Computed values

Compound	Symmetry	Functional	Remark	Result
trigonal V2S2SeTe	P3m1, trigonal	r²SCAN+rVV10	another spin order may be lower	magnetic moment 2.37 μB per formula unit
hexagonal Ti5Si3O	P63/mcm, hexagonal	DFT-r2SCAN	-	net magnetic moment 0.00 μB/formula unit
orthorhombic GaCoFe14	Cmmm, orthorhombic	DFT-PBEsol	-	magnetic moment 33.23 μB/formula unit
monoclinic MnO	Cm, monoclinic	BLYP	-	total magnetic moment per formula unit 0.00 Bohr magnetons
GeSeS	P21/c	r²SCAN+rVV10	-	total spin moment 0.00 μB per formula unit
CuPt2S4	P2/m	DFT-r2SCAN	-	magnetic moment 0.00 μB/formula unit
triclinic PdAmI4O12	P1, triclinic	DFT-r2SCAN	-	total magnetic moment 7.00 μB per formula unit
rhombohedral SnZr2PbO6	R3m, rhombohedral	r²SCANh	-	magnetic moment per formula unit 0.00 μB
L21 Pd2MnGe	-	optPBE-vdW	-	magnetic moment 4.17 μB/formula unit
cubic GaPtCoMn	F-43m, cubic	rev-vdW-DF2	-	total spin moment per formula unit 5.00 μB
monoclinic Ni4Pd	C2/m, monoclinic	DFT-PBEsol	another spin order may be lower	total spin moment 2.89 μB per formula unit
monoclinic Zr2ON2	C2/m, monoclinic	r²SCAN+rVV10	-	net moment per formula unit 0.00 μB
rhombohedral PaYBa2O6	R-3, rhombohedral	DFT-r2SCAN	-	magnetic moment 0.00 μB/formula unit
cubic Pt2Np	Fd-3m, cubic	PBEsol+SOC	another spin order may be lower	total spin moment 3.47 μB/formula unit
orthorhombic Mn3Li2F12	Cmm2, orthorhombic	r²SCAN+U	the magnetic order is undecided	total magnetic moment 11.00 μB/formula unit
orthorhombic Cu2Mg3O5	Immm, orthorhombic	DFT-HSE06	another spin order may be lower	magnetic moment 2.0 μB/formula unit
orthorhombic Y2Si3	Imm2, orthorhombic	DFT-r2SCAN	-	total magnetic moment 0.00 μB per formula unit
tetragonal PuOBr	P4/nmm, tetragonal	DFT-r2SCAN	other calculations of this phase find no net moment	total magnetic moment 5.00 μB/formula unit
orthorhombic V2ZnO6	Pbcn, orthorhombic	r²SCAN+U	-	net moment per formula unit 0.00 μB
monoclinic YKGeS4	P21/m, monoclinic	r²SCAN+rVV10	-	net magnetic moment 0.00 μB per formula unit
trigonal Al2NaSi2	P-3m1, trigonal	DFT-r2SCAN	-	total magnetic moment 0.00 μB/formula unit
orthorhombic IrW15C16	Fmm2, orthorhombic	DFT-r2SCAN	-	magnetic moment 0.00 μB per formula unit
monoclinic CoHo2C	P21/m, monoclinic	DFT-r2SCAN	4f moments left out	net moment per formula unit 0.00 μB
Ni4Ir	I4/m	DFT-r2SCAN	-	total spin moment per formula unit 3.82 μB